Calculated properties

Task: estimate the r2SCAN+rVV10 result for CsTbTe4 [P4/nbm] (remark: 4f levels left out).
Answer: E_hull 0.0 meV atom⁻¹, crystallographic density D_x 6.03 g cm⁻³ and ΔH_f (incl. SOC) -1.128 eV/atom

Task: estimate the DFT-r2SCAN result for K2PbP4O12 [I-4].
Answer: E_hull 0.0 meV atom⁻¹, energy of cohesion 5.08 eV/atom, crystallographic density D_x 3.53 g cm⁻³ and ΔH_f (incl. SOC) -2.316 eV/atom
In experiments on it, the density is 3.524 g/cm³ (tetragonal, X-ray diffraction).

Q: What does r2SCAN+U give for Na2CrCl4 [P2_1/c]?
A: The E_hull is 4 meV atom⁻¹ and the crystallographic density D_x is 2.52 g cm⁻³.

Q: What does r2SCAN+U give for NiCo3O8 [C2/m]?
A: The E_hull is 213 meV atom⁻¹ and the crystallographic density D_x is 4.95 g cm⁻³.

Q: What does r2SCAN+U+rVV10 give for TlMnICl2 [P21/m]?
A: The E_hull is 79 meV atom⁻¹, the crystallographic density D_x is 4.80 g cm⁻³ and the ΔH_f (incl. SOC) is -1.152 eV/atom.

Task: estimate the DFT-r2SCAN result for LaAg5S4 [C2/m].
Answer: E_hull 56 meV atom⁻¹, energy of cohesion 3.69 eV/atom and crystallographic density D_x 6.03 g cm⁻³

Q: What does DFT-r2SCAN give for AgPt2S3 [P-3m1]?
A: The E_hull is 0.0 meV atom⁻¹, the energy of cohesion is 4.27 eV/atom, the crystallographic density D_x is 8.78 g cm⁻³ and the ΔH_f (incl. SOC) is -0.407 eV/atom.

Task: estimate the r2SCAN+U result for KCoRhF6 [P312].
Answer: E_hull 6 meV atom⁻¹ and crystallographic density D_x 3.69 g cm⁻³

Q: What does DFT-r2SCAN give for BaCaCoN2 [C2/m]?
A: The E_hull is 55 meV atom⁻¹, the energy of cohesion is 4.35 eV/atom and the crystallographic density D_x is 4.60 g cm⁻³.

Task: estimate the r2SCAN+rVV10 result for SrPbHgCl6 [P-31c].
Answer: E_hull 77 meV atom⁻¹, energy of cohesion 3.19 eV/atom, crystallographic density D_x 4.42 g cm⁻³ and ΔH_f (incl. SOC) -1.630 eV/atom

Task: estimate the r2SCAN+rVV10 result for Ba8SbP3I4 [R-3m].
Answer: E_hull 11 meV atom⁻¹, energy of cohesion 4.01 eV/atom, crystallographic density D_x 4.58 g cm⁻³ and ΔH_f (incl. SOC) -1.683 eV/atom

Q: What does r2SCAN+rVV10 give for Li(NH3)2Cl [C2/c]?
A: The E_hull is 21 meV atom⁻¹, the energy of cohesion is 3.36 eV/atom and the crystallographic density D_x is 1.23 g cm⁻³.

Task: estimate the DFT-r2SCAN result for NaBiCr2O8 [I-4m2].
Answer: E_hull 0.0 meV atom⁻¹, energy of cohesion 4.57 eV/atom, crystallographic density D_x 4.66 g cm⁻³ and ΔH_f (incl. SOC) -1.768 eV/atom

Task: estimate the r2SCAN+rVV10 result for K3TbY2S6 [C2/m] (remark: 4f levels left out).
Answer: E_hull 0.0 meV atom⁻¹ and crystallographic density D_x 3.50 g cm⁻³

Task: estimate the r2SCAN+U result for weberite Mn2Sb2O7.
Answer: E_hull 21 meV atom⁻¹, crystallographic density D_x 5.89 g cm⁻³ and ΔH_f (incl. SOC) -1.806 eV/atom

Q: What does DFT-r2SCAN give for LiAcRuH6 [P-6m2]?
A: The E_hull is 29 meV atom⁻¹, the energy of cohesion is 3.29 eV/atom, the crystallographic density D_x is 6.12 g cm⁻³ and the ΔH_f (incl. SOC) is -0.465 eV/atom.

Task: estimate the DFT-r2SCAN result for langbeinite-type K2Mg2Be3F12.
Answer: E_hull 1 meV atom⁻¹, energy of cohesion 4.98 eV/atom and crystallographic density D_x 2.65 g cm⁻³

Q: What does DFT-r2SCAN give for Hf2Fe2Ir2GaAl [P-4m2]?
A: The E_hull is 103 meV atom⁻¹, the energy of cohesion is 5.97 eV/atom, the crystallographic density D_x is 13.58 g cm⁻³ and the ΔH_f (incl. SOC) is -0.626 eV/atom.

Q: What does r2SCAN+U give for CuF2 [Pbca]?
A: The E_hull is 15 meV atom⁻¹ and the crystallographic density D_x is 5.19 g cm⁻³.
Experimentally, CuF2 (P21/c) has a density of 4.85 g/cm³.

Q: What does r2SCAN+U+rVV10 give for Mn(H2PO4)2·2H2O [P2_1/c]?
A: The E_hull is 0.0 meV atom⁻¹ and the crystallographic density D_x is 2.47 g cm⁻³.
In the lab, Mn(H2PO4)2·2H2O (P21/c) shows a density of 2.4 g/cm³.

Q: What does DFT-r2SCAN give for RbIrS2 [R-3m]?
A: The E_hull is 0.0 meV atom⁻¹, the energy of cohesion is 4.28 eV/atom, the crystallographic density D_x is 6.73 g cm⁻³ and the ΔH_f (incl. SOC) is -0.840 eV/atom.

Task: estimate the r2SCAN+U result for Rb2LiCoO4 [Fddd].
Answer: E_hull 110 meV atom⁻¹ and crystallographic density D_x 3.57 g cm⁻³

Q: What does r2SCAN+U give for Cs3UF6 [C2/m]?
A: The E_hull is 19 meV atom⁻¹ and the crystallographic density D_x is 4.89 g cm⁻³.

Q: What does r2SCAN+U give for FeIn2TiO6 [P1]?
A: The E_hull is 52 meV atom⁻¹ and the crystallographic density D_x is 6.12 g cm⁻³.